According to r2SCAN+U, CrAgF6 (P-1) has a saturation magnetisation μ_0M_s of 0.11 T.
According to r2SCAN+rVV10 with HSE06 band edges, a Te monovacancy in CdMg3Te4 (P-4m2) (2g site at (0, 0.5, 0.63), under growth conditions most favorable to the defect) has a formation energy at the VBM for charge state +2 of -0.20 eV, a formation energy at the VBM for charge state +1 of 1.32 eV, a formation energy at the VBM for charge state 0 of 2.02 eV, a formation energy at the VBM for charge state -1 of 4.50 eV, a formation energy at the VBM for charge state -2 of 7.25 eV and a formation energy at the VBM for charge state -3 of 10.64 eV.
According to r2SCAN+rVV10, Ga2Ba4Te2S5 (P4/mbm) (temperature: 600 K) has a percentage ratio of third-order to harmonic forces under classical thermal sampling of 27, a percentage of the inverse lifetime of heat-carrying phonons due to four-phonon collisions of 10 and a coherence contribution to lattice thermal conductivity in percent of 16.
According to r2SCAN, In3ScLa4 (I4/mmm) has an ω_p of 2.46 eV, a Fermi velocity v_F (rms) of 2.93 ×10⁵ m/s, an electrical resistivity times electron MFP of 26.6 ×10⁻¹⁶ Ω m², a smallest principal plasma frequency of 1.23 eV, a max. plasma freq. of 2.89 eV and a product of resistivity and electron mean free path along the most favourable axis of 20.0 ×10⁻¹⁶ Ω m².
At the r2SCAN with HSE06 band edges level, an O monovacancy in NbSbO4 (Pna2_1) (4a site (0.08, 0.7, 0.44), most favorable growth conditions for the defect) (remark: further charges may be stable) shows a formation energy at the VBM for charge state +2 of -3.09 eV and a formation energy at the VBM for charge state 0 of 2.81 eV.
At the r2SCAN level, Np2NaF8 (C2/m) shows a local magnetic moment on Np of 3.00 μ_B.
According to r2SCAN, SiB2P2 (I41md) has an incompressibility of 148 GPa.
At the r2SCAN level, Ca2PN3 (Cmce) shows a formation enthalpy of -1.3 eV/atom.
At the r2SCAN+rVV10 level, RhAg2Rb3Cl9 (P-3m1) shows a magnetic moment of 0.0 Bohr magnetons per atom.
According to r2SCAN, Zn4MgSc3 (I4/mmm) has a high-energy cut-off of the phonon spectrum of 33 meV.
According to r2SCAN, YPt2Ga2 (I4/mmm) has an intensity reflection coefficient at 450 nm of 35 %, an intensity reflection coefficient at 550 nm of 62 %, an intensity reflection coefficient at 633 nm of 72 % and an intensity reflection coefficient at 650 nm of 73 %.
According to r2SCAN+rVV10, TiCrBa2Se6 (P-3m1) has a principal EFG component V_zz at the Ba site of 4.91 ×10²¹ V/m², a barium electric field gradient (EFG) asymmetry parameter of 0.00, an unsigned quadrupole coupling constant (QCC) of Ba of 28.0 MHz, a highest Ba NQR frequency of 14.0 MHz, a principal EFG component V_zz at the Cr site of -1.00 ×10²¹ V/m² and a chromium electric field gradient (EFG) asymmetry parameter of 0.01.